crystal	space group	functional	result
C20H14N2O8	P-1	r2SCAN+rVV10	electric field gradient V_zz at N 2.09 ×10²¹ V/m²; EFG asymmetry parameter η at the N site 0.89; magnitude of C_Q(N) 1.03 MHz; highest zero-field quadrupole resonance frequency of the N nuclei 1.01 MHz
KTlMoCl6	P-31c	r2SCAN+U+rVV10	electric field gradient V_zz at K 1.16 ×10²¹ V/m²; EFG asymmetry parameter η at the K site 0.00; magnitude of C_Q(K) 1.70 MHz; highest zero-field quadrupole resonance frequency of the K nuclei 0.849 MHz; electric field gradient V_zz at Tl 4.77 ×10²¹ V/m²; EFG asymmetry parameter η at the Tl site 0.00